DFT results

compound  space group  theory  result
Al₂NiTa  I-4m2, no. 119  LDA  unit cell volume (8 atoms) 111.8 Å³; volume per atom 13.98 Å³
NbNi₁₂Sb₂Zr  I4/mmm, no. 139  r2SCAN  unit cell volume 400.1 Å³; number of atoms in the cell 32; volume per atom 12.50 Å³